DFT results

With r2SCAN with HSE06 band edges, we obtain for Ta on Li's site in ferroelectric LiNbO3 in R3c (remark: further charges may be stable) a free-to-bound emission linewidth at room temperature (hole capture in charge state +3) of 0.55 eV.